Simulation summary

In3GaAs4 (#160) | DFT-PBE | cell volume (hexagonal axes): 676.4 Å³ | number of atoms in the cell: 24 | volume per atom: 28.18 Å³
bcc K | DFT-r2SCAN | unit cell volume (2 atoms): 153.2 Å³
TeSe3O (#1) | PET-OMAD-S (machine-learned potential) | volume of the conventional unit cell (Z = 2): 241.0 Å³
FePd3 (R-3m) | DFT-r2SCAN | unit cell volume (hexagonal axes): 172.6 Å³ | number of atoms in the cell: 12
Y2TiRh4P3 (#115) | DFT-r2SCAN | unit-cell volume: 162.6 Å³ | number of formula units Z: 1
PbNS3 (#148) | r2SCAN+rVV10 | unit cell volume (hexagonal axes): 611.5 Å³ | number of formula units Z: 6
AgInTe2 (#156) | DFT-PBEsol | unit cell volume: 132.8 Å³ | number of atoms in the cell: 4
GaAl4AsSb4 (Cm) | MACE-MPA-0 (machine-learned potential) | conventional cell volume: 568.1 Å³ | number of formula units Z: 2
MnNiP (#189) | DFT-PBE | volume of the unit cell (9 atoms): 102.8 Å³
half-Heusler ZrNiGe (F-43m) | MS-PBEl | unit-cell volume (Z = 4): 200.3 Å³
Pt4GeSi (#12) | PET-OMat-S (machine-learned potential) | volume of the conventional unit cell: 197.0 Å³ | number of formula units Z: 2 | volume per atom: 16.41 Å³
C14H10F6N6 (C2/c) | r2SCAN+rVV10 | unit cell volume (144 atoms): 1391 Å³
Li2BeC (#129) | DFT-r2SCAN | conventional cell volume: 59.12 Å³ | number of atoms in the cell: 8 | volume per atom: 7.390 Å³
KBF4 (#11) | DFT-r2SCAN | unit-cell volume (Z = 2): 162.6 Å³ | volume per atom: 13.55 Å³
BaHfV2O8 (#12) | DFT-r2SCAN | volume of the unit cell (24 atoms): 392.2 Å³ | volume per atom: 16.34 Å³
wurtzite ZnTe (#186) | DFT-r2SCAN | volume of the conventional unit cell (4 atoms): 114.4 Å³ | volume per atom: 28.59 Å³